DFT results

Crystal; Space group; Functional; Result
monoclinic LuFe2HfO6; Pc, #7; r2SCAN+U; "unit cell volume 224.4 Å³; number of atoms in the cell 20"
AsBi; C2/m; SevenNet-0 (machine-learned potential); cell volume V (Z = 4) 229.8 Å³
hexagonal La5Sn3; P6_3/mcm, #193; r²SCAN; "volume of the unit cell 554.7 Å³; number of atoms in the cell 16; volume per atom 34.67 Å³"
cubic Li2BeSn; F-43m, #216; LDA; unit-cell volume (16 atoms) 223.7 Å³
Cu4Zn2Ge2Se5S3; P1; r²SCAN; "unit-cell volume 328.1 Å³; number of atoms in the cell 16"
TlKMnF4; I4mm; CHGNet 0.3.0+D3(BJ) (machine-learned potential); unit-cell volume (Z = 2) 241.0 Å³
melilite-type Sr2CdGe2OS6; -; optB88-vdW; unit cell volume (24 atoms) 583.0 Å³
trigonal Li4S3O; P3m1, #156; PBEsol; unit cell volume (8 atoms) 111.6 Å³
hexagonal Li5Sr; P6/mmm, #191; PBEsol; "unit cell volume 157.6 Å³; number of atoms in the cell 6"
cubic MgZnAl4O8; F-43m, #216; SevenNet-0+D3(BJ) (machine-learned potential); "unit cell volume (56 atoms) 534.6 Å³; volume per atom 9.546 Å³"
NbNi; Pmma; r²SCAN; "conventional cell volume (4 atoms) 56.24 Å³; volume per atom 14.06 Å³"
monoclinic Ti4MoWSe2Te10; Cm, #8; rVV10; volume of the conventional unit cell (36 atoms) 964.2 Å³